Simulation summary

Within r2SCAN, Ba3Pd2Sn2 (Pbcm, #57) is found to have a number of electrons in occupied 5p states per Sn atom of 3.7 and a band center ε_5p − EF of occupied Sn states of -1.56 eV.
Within r2SCAN, AgTaTeO6 (P-31c, #163) is found to have a number of electrons in occupied 4d states per Ag atom of 9.9, a barycentre of the filled part of the Ag 4d band referenced to the valence band edge Ev of -1.05 eV, a number of electrons in occupied 5d states per Ta atom of 2.3, a barycentre of the filled part of the Ta 5d band referenced to the valence band edge Ev of -5.07 eV, a number of electrons in occupied 5s states per Te atom of 0.7 and a barycentre of the filled part of the Te 5s band referenced to the valence band edge Ev of -10.64 eV.
Within r2SCAN, La3RhAg2In3 (P-62m) is found to have a number of electrons in occupied 4d states per Ag atom of 9.7, a band center ε_4d − EF of occupied Ag states of -5.34 eV, a number of electrons in occupied 5s states per In atom of 1.2, a band center ε_5s − EF of occupied In states of -5.61 eV, a number of electrons in occupied 5p states per In atom of 2.2 and a band center ε_5p − EF of occupied In states of -2.14 eV.
Nb4MnPt5 (P4/mmm) was studied in r2SCAN, where its number of electrons in occupied 4d states per Nb atom equals 4.2, its band center ε_4d − EF of occupied Nb states equals -2.64 eV, its number of electrons in occupied 3d states per Mn atom equals 5.5, its band center ε_3d − EF of occupied Mn states equals -3.39 eV, its number of electrons in occupied 5d states per Pt atom equals 8.9 and its band center ε_5d − EF of occupied Pt states equals -4.17 eV.